At the GGA-PBEsol level, IrNi7Si8 (space group Cm) shows a unit cell volume of 390.7 Å³ and a number of formula units Z of 2.
At the rev-vdW-DF2 level, tolbachite (CuCl2) (space group C2/m) shows a conventional cell volume of 130.6 Å³ and a number of atoms in the cell of 6.
At the r²SCAN level, Th3CoCd3 (space group Fd-3m) shows a unit cell volume of 2847 Å³ and a number of atoms in the cell of 112.
According to r²SCAN, Ba2Sb2O5 (space group P2_1/c) has a volume of the unit cell of 324.7 Å³ and a number of atoms in the cell of 18.